Q: What does r²SCAN+rVV10 give for tetragonal Ca2Fr3At2Br5 (space group I4/mmm)?
A: The calcium electric field gradient (V_zz) is 0.124 ×10²¹ V/m², the EFG asymmetry parameter η at the Ca site is 0.00, the abs(C_Q) for Ca is 0.123 MHz, the highest ν_NQR(Ca) is 0.026 MHz, the astatine electric field gradient (V_zz) is 16.2 ×10²¹ V/m² and the EFG asymmetry parameter η at the At site is 0.00.

Q: What does r²SCAN with spin–orbit coupling give for orthorhombic Zr-W-Cr compound ZrWCr (space group Imma)?
A: The Cr orbital magnetic moment (spin quantization axis along c) is -0.043 Bohr magnetons and the Cr orbital magnetic moment (spin quantization axis along b) is -0.062 Bohr magnetons.